{"compound": "A15 Nb₃Sn", "space_group": "No. 223", "method": "PET-MAD-S 1.6 (machine-learned potential)", "cell volume (8 atoms) [Å³]": 150.2, "volume per atom [Å³]": 18.78}